{"formula": "CoGa2Pt", "sg": "P4/mmm", "xc": "DFT (r2SCAN)", "average Bader charge of Co [e]": -0.24, "average Bader charge of Pt [e]": -0.89, "average Bader charge of Ga [e]": 0.57}
{"formula": "CeO6OsRa2", "sg": "Fm-3m", "xc": "DFT (r2SCAN)", "average Bader charge of Ra [e]": 1.61, "average Bader charge of Ce [e]": 2.20, "average Bader charge of Os [e]": 2.10, "average Bader charge of O [e]": -1.25}
{"formula": "Nb8Pt", "sg": "I4/mmm", "xc": "DFT (r2SCAN)", "average Bader charge of Nb [e]": 0.21, "average Bader charge of Pt [e]": -1.71}
{"formula": "Cl2Mn2O5Sr3", "sg": "I4/mmm", "xc": "r2SCAN+U", "average Bader charge of Sr [e]": 1.61, "average Bader charge of Mn [e]": 1.74, "average Bader charge of O [e]": -1.33, "average Bader charge of Cl [e]": -0.82}
{"formula": "GdRb2Se4Y", "sg": "P-3m1", "xc": "r2SCAN+rVV10", "average Bader charge of Rb [e]": 0.79, "average Bader charge of Gd [e]": 1.87, "average Bader charge of Y [e]": 1.98, "average Bader charge of Se [e]": -1.36}
{"formula": "Ba3ZrF10", "sg": "Cmcm", "xc": "DFT (r2SCAN)", "average Bader charge of Ba [e]": 1.74, "average Bader charge of Zr [e]": 2.88, "average Bader charge of F [e]": -0.81}
{"formula": "Br6Hg2Mg", "sg": "C2/m", "xc": "r2SCAN+rVV10", "average Bader charge of Mg [e]": 1.71, "average Bader charge of Hg [e]": 0.72, "average Bader charge of Br [e]": -0.53}
{"formula": "Fe2PdCl6", "sg": "C2/c", "xc": "r2SCAN+U+rVV10", "average Bader charge of Fe [e]": 1.34, "average Bader charge of Pd [e]": 0.73, "average Bader charge of Cl [e]": -0.57}
{"formula": "La6ScY5", "sg": "Immm", "xc": "DFT (r2SCAN)", "average Bader charge of La [e]": 0.07, "average Bader charge of Y [e]": -0.01, "average Bader charge of Sc [e]": -0.37}
{"formula": "Hf2InZn", "sg": "P4/mmm", "xc": "DFT (r2SCAN)", "average Bader charge of Hf [e]": 0.89, "average Bader charge of Zn [e]": -1.01, "average Bader charge of In [e]": -0.78}
{"formula": "Cl6CsPuSn", "sg": "P312", "xc": "r2SCAN+U", "average Bader charge of Cs [e]": 0.91, "average Bader charge of Pu [e]": 2.06, "average Bader charge of Sn [e]": 1.36, "average Bader charge of Cl [e]": -0.72}
{"formula": "NbPd9Ga2", "sg": "P4/mmm", "xc": "DFT (r2SCAN)", "average Bader charge of Nb [e]": 1.56, "average Bader charge of Pd [e]": -0.32, "average Bader charge of Ga [e]": 0.66}
{"formula": "Cu3TeS4", "sg": "Pmn21", "xc": "DFT (r2SCAN)", "average Bader charge of Cu [e]": 0.60, "average Bader charge of Te [e]": 1.02, "average Bader charge of S [e]": -0.70}
{"formula": "Ir2Ru", "sg": "P-3m1", "xc": "DFT (r2SCAN)", "average Bader charge of Ru [e]": 0.24, "average Bader charge of Ir [e]": -0.12}
{"formula": "Cs2MgTe4Ti", "sg": "Fddd", "xc": "r2SCAN+rVV10", "average Bader charge of Cs [e]": 0.80, "average Bader charge of Mg [e]": 1.59, "average Bader charge of Ti [e]": 1.49, "average Bader charge of Te [e]": -1.17}
{"formula": "Br8H2MoTl", "sg": "P-1", "xc": "r2SCAN+U+rVV10", "average Bader charge of Tl [e]": 0.87, "average Bader charge of Mo [e]": 1.71, "average Bader charge of H [e]": 0.21, "average Bader charge of Br [e]": -0.37}